TlSr7Ag8SiO4(AsO4)7 in Cm was studied in r2SCANh, where its cell volume V (Z = 2) equals 1622 Å³. Within r2SCAN, EuZnH4 in P21/m is found to have a cell volume V (12 atoms) of 134.2 Å³. Au2Ag8InSb in C2/m was studied in PBEsol, where its cell volume V equals 424.2 Å³ and its number of formula units Z equals 2. Within r2SCAN, MgCdZnAs₂ in I4₁/acd is found to have a cell volume V (160 atoms) of 3696 Å³ and a volume per atom of 23.10 Å³. Within r2SCAN+rVV10, Cs₄Os₂O₃Br₉ in I4/mmm is found to have a cell volume V (Z = 4) of 2296 Å³ and a volume per atom of 31.89 Å³. Within r2SCAN+D4, gadolinium manganite in Pnma is found to have a cell volume V (Z = 4) of 230.0 Å³. MoPt₃ in P6₃/mmc was studied in r2SCAN, where its cell volume V equals 122.0 Å³, its number of formula units Z equals 2 and its volume per atom equals 15.25 Å³. hcp Al in P63/mmc was studied in r2SCAN, where its cell volume V (2 atoms) equals 32.06 Å³ and its volume per atom equals 16.03 Å³.